DFT results

With r²SCAN+rVV10, we obtain for CuPd2O3 (Cccm, no. 66) a unit cell volume (Z = 4) of 281.8 Å³.
Calculations on K2YBiSe2S2 (P2/m, no. 10) with DFT (LDA) yield a unit cell volume (Z = 1) of 210.7 Å³.
With hybrid DFT (HSE06), we obtain for AgGaSe2O8 (C2/m) a unit cell volume (Z = 2) of 339.7 Å³ and a volume per atom of 14.16 Å³.
Calculations on Fe2Co3Mn3 (Pmmm, no. 47) with DFT-PBE (remark: doubtful) yield a unit cell volume (Z = 1) of 86.54 Å³.
Calculations on Na2KScF6 (Fm-3m, no. 225) with SevenNet-l3i5 (machine-learned potential) yield a unit cell volume (40 atoms) of 730.6 Å³.
With DFT-PBEsol, we obtain for Mg5S3Te2 (Imm2, no. 44) a unit cell volume (20 atoms) of 525.8 Å³.
With DFT (r2SCAN), we obtain for Rb2Se5 (C2/m, no. 12) a unit cell volume of 443.3 Å³ and a number of atoms in the cell of 14.
With DFT (r2SCAN), we obtain for TaNbGe2As2 (P4mm, no. 99) a unit cell volume (6 atoms) of 101.8 Å³.